Simulation summary

With HSE06, we obtain for orthorhombic CaZrF6 (calcium hexafluorozirconate) in Cmcm a magnetic moment of 0.00 μB/formula unit.

With r2SCAN+rVV10, we obtain for rhombohedral VSc3O6 in R-3 (remark: the magnetic order is undecided) a magnetic moment of 2.0 μB/formula unit.

Calculations on orthorhombic BiBa2F in Cmce with r²SCAN yield a magnetic moment of 0.00 μB/formula unit.

With r2SCAN+rVV10, we obtain for trigonal Tl2SiCl6 in P-3m1 a magnetic moment of 0.00 μB/formula unit.

Calculations on cubic PtCo4Mo in F-43m with WC yield a magnetic moment of 2.77 μB/formula unit.

With LDA+U, we obtain for rhombohedral WCrO3 in R-3c (remark: another spin order may be lower) a magnetic moment of 4.59 μB/formula unit.

With r²SCAN, we obtain for orthorhombic NiCrCa2O5 in Ima2 (remark: another spin order may be lower) a magnetic moment of 4.00 μB/formula unit.

Calculations on Bi3SbTe6 in R-3m with r2SCAN+D4 yield a magnetic moment of 0.00 μB/formula unit.

With r2SCAN+rVV10, we obtain for monoclinic Sn5O6 in P2/c a magnetic moment of 0.00 μB/formula unit.

Calculations on hexagonal HfTl2Si3O9 in P63/m with r²SCAN yield a magnetic moment of 0.00 μB/formula unit.

With PBEsol, we obtain for trigonal PtCoF6 in P-31c a magnetic moment of 3.00 μB/formula unit.

Calculations on tetragonal AcSbTe4 in P4mm with r2SCAN+D4 yield a magnetic moment of 0.00 μB/formula unit.